Q: What does DFT (r2SCAN) give for Ca2Pt6GeP (Pmmn)?
A: The formation enthalpy is -0.84 eV/atom.

Task: estimate the DFT (r2SCAN) result for LaMgRhGe2 (I-4m2).
Answer: formation enthalpy -0.78 eV/atom

Q: What does DFT (r2SCAN) give for the (1 0 1) face of Ti4NbC4 (I4/m) (terminated by Ti over C and Ti)?
A: The scalar surface stress ½ Tr f (positive if tensile) is 0.8 N/m.

Q: What does DFT (r2SCAN) give for Mg5Zn24 (I-43m)?
A: The zinc 3d density of states at the Fermi energy per eV per zinc atom is 0.007.

Q: What does DFT (r2SCAN) give for La2Rh4Ga3Al (P-4m2)?
A: The reflectance (λ = 450 nm) is 55 %, the reflectance (λ = 550 nm) is 56 %, the reflectance (λ = 633 nm) is 51 % and the reflectance (λ = 650 nm) is 51 %.

Task: estimate the DFT (r2SCAN) result for LaPd5Sb2 (Immm).
Answer: Drude plasma frequency 3.35 eV, square root of the mean-square Fermi velocity 3.87 ×10⁵ m/s, bulk resistivity × electron mean free path 18.3 ×10⁻¹⁶ Ω m², lowest plasma frequency ωp 2.91 eV, max. plasma freq. 3.97 eV and product of bulk resistivity and mean free path (ρ0λ) along the optimal axis 13.1 ×10⁻¹⁶ Ω m²

Task: estimate the r2SCAN+rVV10 result for Ca3SiBr2 (I4/mmm).
Answer: formation enthalpy -1.29 eV/atom

Task: estimate the r2SCAN+rVV10 result for Fm-3m Ag(111) on P-3m1 Ba5Ta4O15(0001).
Answer: minimum atom–atom distance between film and substrate 2.88 Å and dipole potential step across the interface 2.14 eV

Q: What does r2SCAN+rVV10 give for C10H20F2N2O2Si2 (P21/c)?
A: The electron effective mass for density of states calculations is 8.0 m_0, the effective density of states in the conduction band at room temperature is 5.6e+20 cm^-3, the spacing of the two lowest CBs is 0.00 eV, the hole effective mass mp* is 5.3 m_0, the density of states effective mass of holes is 6.7 m_0 and the effective density of states in the valence band at room temperature is 4.4e+20 cm^-3.

Q: What does hybrid DFT (HSE06) give for Cs3BaMn2Br9 (P-3m1)?
A: The max abs(m) in Mn atomic spheres is 4.53 μ_B.

Q: What does PET-OMat-S (machine-learned potential) give for Fe3Ni5 (P2/m)?
A: The Hill shear modulus is 79.40 GPa, the Young's modulus (Voigt–Reuss–Hill average) is 205.1 GPa, the maximum phonon frequency at Γ (simulation cell) is 281.6 1/cm, the νH is 0.292, the aggregate compressional wave velocity VP is 5.600 km s⁻¹ and the transverse acoustic velocity vT in polycrystalline form is 3.037 km s⁻¹.

Q: What does DFT (r2SCAN) give for LaPt (Cmcm)?
A: The total magnetic moment per atom is 0.00 Bohr magnetons per atom.

Task: estimate the DFT (r2SCAN) result for ordered HfGa1.5Al1.5 (Pmmm).
Answer: calculated Eg^SOC 0.00 eV

Q: What does r2SCAN with HSE06 band edges give for the v_Na defect in Na2PdO2 (Immm) (remark: further charges may be stable)?
A: The acceptor ionization energy (0/−) is 0.79 eV and the E_CBM - E(0/−) is 2.32 eV.

Task: estimate the DFT (r2SCAN) result for EuScAs (I4/mmm).
Answer: density of states at the Fermi level 0.55 per eV per atom

Task: estimate the DFT (r2SCAN) result for the (0 1 0) face of CuBiO2 (C2/m) (thickness t = 5.4 Å).
Answer: surface EA 3.30 eV